DFT results

When trigonal Mg-Ir-Au compound Mg6Ir2Au in P-3m1, No. 164 is calculated with r²SCAN, the shear modulus of elasticity is 28.4 GPa, the elastic modulus (E) is 77.0 GPa, the transverse contraction ratio is 0.36, the ρ is 7.94 g/cm3, the bulk modulus of elasticity is 88.5 GPa and the elastic anisotropy (universal index) is 7.7. When SnIrTe in P21/c is calculated with r²SCAN, the shear modulus of elasticity is 73 GPa and the elastic modulus (E) is 182 GPa. When triclinic C28H24CoN4O10 in P-1, No. 2 is calculated with r2SCAN+rVV10, the shear modulus of elasticity is 9.6 GPa, the elastic modulus (E) is 25.0 GPa, the transverse contraction ratio is 0.30, the ρ is 1.71 g/cm3, the bulk modulus of elasticity is 15.9 GPa and the elastic anisotropy (universal index) is 4.6. We ran r²SCAN on monoclinic scandium titanium nitride Sc2TiN3 in C2/m, No. 12 and found that its shear modulus of elasticity is 185 GPa and its elastic modulus (E) is 441 GPa. We ran r²SCAN on SrPdGa3 in Cmcm and found that its shear modulus of elasticity is 41.2 GPa, its elastic modulus (E) is 104 GPa, its transverse contraction ratio is 0.27, its ρ is 6.65 g/cm3, its bulk modulus of elasticity is 74.9 GPa and its elastic anisotropy (universal index) is 0.25. When trigonal Cr2AsTe6 in P-31m, No. 162 is calculated with r2SCAN+rVV10, the shear modulus of elasticity is 21.6 GPa, the elastic modulus (E) is 56.5 GPa, the transverse contraction ratio is 0.31, the ρ is 6.61 g/cm3, the bulk modulus of elasticity is 48.8 GPa and the elastic anisotropy (universal index) is 1.5. We ran r²SCAN on cubic Mn-Pt compound MnPt7 in Fm-3m, No. 225 and found that its shear modulus of elasticity is 70.9 GPa, its elastic modulus (E) is 194 GPa, its transverse contraction ratio is 0.37, its ρ is 19.4 g/cm3, its bulk modulus of elasticity is 249 GPa and its elastic anisotropy (universal index) is 0.22. When monoclinic magnesium manganese scandium sulfide MgMnScS4 in C2/c, No. 15 is calculated with r²SCAN, the shear modulus of elasticity is 26.2 GPa, the elastic modulus (E) is 70.1 GPa, the transverse contraction ratio is 0.34, the ρ is 2.90 g/cm3, the bulk modulus of elasticity is 71.9 GPa and the elastic anisotropy (universal index) is 1.0. When Sr5Ga2Bi in I4/mcm is calculated with r²SCAN, the shear modulus of elasticity is 18.5 GPa, the elastic modulus (E) is 45.3 GPa, the transverse contraction ratio is 0.22, the ρ is 4.55 g/cm3, the bulk modulus of elasticity is 27.3 GPa and the elastic anisotropy (universal index) is 0.50. When orthorhombic lanthanum cobalt platinum germanide La2CoPtGe4 in Amm2, No. 38 is calculated with r²SCAN, the shear modulus of elasticity is 49.0 GPa, the elastic modulus (E) is 126 GPa, the transverse contraction ratio is 0.28, the ρ is 8.42 g/cm3, the bulk modulus of elasticity is 95.6 GPa and the elastic anisotropy (universal index) is 0.12. When orthorhombic Ca-Cu-Sn compound Ca2Cu2Sn3 in Cmcm, No. 63 is calculated with r²SCAN, the shear modulus of elasticity is 37 GPa and the elastic modulus (E) is 93 GPa. We ran r²SCAN on monoclinic LiAlAs2O7 in C2, No. 5 and found that its shear modulus of elasticity is 54.9 GPa, its elastic modulus (E) is 143 GPa, its transverse contraction ratio is 0.30, its ρ is 4.13 g/cm3, its bulk modulus of elasticity is 119 GPa and its elastic anisotropy (universal index) is 1.1. Experimentally, LiAlAs2O7 (monoclinic) has a density of 4.146 g/cm³ (calculated from lattice parameters, X-ray). When Fe3VSeS3 in Cc is calculated with r2SCAN+D4, the shear modulus of elasticity is 43 GPa and the elastic modulus (E) is 111 GPa. When NaYNiWO6 in P21 is calculated with r2SCAN+U, the shear modulus of elasticity is 72.0 GPa, the elastic modulus (E) is 186 GPa, the transverse contraction ratio is 0.29, the ρ is 6.60 g/cm3, the bulk modulus of elasticity is 150 GPa and the elastic anisotropy (universal index) is 0.04. When Cu3TiO4 in P2/m is calculated with r2SCAN+U, the shear modulus of elasticity is 42.3 GPa, the elastic modulus (E) is 116 GPa, the transverse contraction ratio is 0.37, the ρ is 5.47 g/cm3, the bulk modulus of elasticity is 123 GPa and the elastic anisotropy (universal index) is 4.0. We ran r²SCAN on tetragonal Sr4La4Al6WSiO24 in P4mm, No. 99 and found that its shear modulus of elasticity is 129 GPa and its elastic modulus (E) is 318 GPa.